DFT results

1. Hf2Zr2GeSi (C2): rev-vdW-DF2 cell volume V 232.1 Å³, number of formula units Z 2
2. CsCl-type LaIn (Pm-3m): r2SCAN+rVV10 cell volume V 60.86 Å³, number of formula units Z 1
3. Cd2STe (P3m1): DFT-PBEsol cell volume V 117.2 Å³, number of formula units Z 1
4. PbCd4S3Se2 (C2/m): DFT (r2SCAN) cell volume V (20 atoms) 451.0 Å³
5. CaCl2-type calcium dibromide (Pnnm): AM05 cell volume V (6 atoms) 199.0 Å³
6. strontium dioxide (SrO2) (Cmcm): OFR2 cell volume V (Z = 4) 204.8 Å³
7. Ba2Fe2GeO7 (P2_12_12_1): r2SCAN+U cell volume V 784.8 Å³, number of atoms in the cell 48
8. Y3ScAg4 (Im-3m): DFT-PBEsol cell volume V 353.3 Å³, number of atoms in the cell 16
9. BaIn4GeSi2 (P4/mmm): DFT-PBEsol cell volume V (8 atoms) 202.1 Å³
10. Ti3Ni7 (C2/m): OFR2 cell volume V (20 atoms) 233.6 Å³
11. KYS2 (R-3m): DFT-PBEsol cell volume V (hexagonal axes) 300.7 Å³, number of formula units Z 3
12. C7H9N2NaO6 (P-1): r2SCAN+rVV10 cell volume V (Z = 2) 455.5 Å³